First-principles data

With PET-OMat-S (machine-learned potential), we obtain for HfAuAl (P-6m2) a unit cell volume (Z = 1) of 54.67 Å³.

Calculations on Cd3Zn2SeTe4 (F222) with SevenNet-0 (machine-learned potential) yield a unit cell volume (40 atoms) of 1289 Å³ and a volume per atom of 32.23 Å³.